DFT results

| crystal | symmetry | case | theory | remark | result |
|---|---|---|---|---|---|
| LuTaO4 (lutetium tantalum oxide) | I4_1/a | Ta self-interstitial | r2SCAN with HSE06 band edges | further charges may be stable; From another starting structure this defect rearranged the whole cell, so a lower form exists, its energies are upper limits, and its levels may be wrong | (0/-1) thermodynamic transition level above the valence band edge 4.93 eV; (0/-1) thermodynamic transition level below the conduction band edge 1.08 eV |
| Al-La-Y compound AlLa2Y | P4/mmm | - | PET-OMAD-S (machine-learned potential) | doubtful: it relaxed to a cell whose proportions differ from the given one's by over 8%; without LO-TO splitting | highest Γ-point phonon frequency 164 1/cm |
| K3YIn2O6 | C2/m | - | HSE06 | - | theoretical min. direct gap 4.30 eV; theoretical E_g (with SOC) 4.07 eV |
| C13HF9N2 | P-1 | - | r2SCAN+rVV10 | - | V_zz at the H nucleus 2.99 ×10²¹ V/m²; asymmetry parameter η of the H EFG tensor 0.18; magnitude of e²qQ/h at the H site 0.206 MHz; highest zero-field quadrupole resonance frequency of the H nuclei 0.164 MHz |
| NaTaN2 (sodium tantalum nitride) | R-3m | - | r2SCAN | has imaginary modes | minimum phonon frequency (negative if imaginary) -55 1/cm; maximum phonon wavenumber 719 1/cm |
| V-In compound V2In | Cmcm | - | LDA | - | wavenumber of the lowest-lying optical phonon at the Brillouin zone centre (negative if imaginary) 76.78 1/cm |
| δ-NbNi3 | - | -0.8% biaxial strain in the (010) plane | PBEsol | without LO-TO splitting | highest Γ-point phonon frequency 279 1/cm |
| Co4SnSe8 (cobalt tin selenide) | F-43m | - | r2SCAN | - | average QTAIM charge of Co 0.59 e; average QTAIM charge of Sn 1.17 e; average QTAIM charge of Se -0.44 e |